DFT results

Formula; Space group; Functional; Magnetization [T]; DOS spin polarization at EF [%]
Br6CuIrNa; P-31c; r2SCAN+rVV10; 0.050; -100
Fe2NbNi; P4/mmm; r2SCAN; 0.66; -90